Compound, Space group, System, Functional, Remark, Frequency of the lowest Γ-point optical mode (negative values denote imaginary frequencies) [cm⁻¹]
BaCaMo4O8, "Amm2, orthorhombic", uniaxially strained by +1.2% along [001], PET-OMat-S (machine-learned potential), doubtful: it relaxed to a cell whose proportions differ from the given one's by over 8%, 68.56